{"formula": "sulvanite-type Cu3VTe4", "sg": "P-43m, #215", "case": "temperature: 300", "xc": "derived from AMSET without the carriers' screening of phonons (r2SCAN's bands fitted to HSE06's, with spin-orbit coupling), and from the phonons' Boltzmann equation (r2SCAN)", "maximum n-type thermoelectric figure of merit at 600 K (κL scaled from 300 K)": 0.69}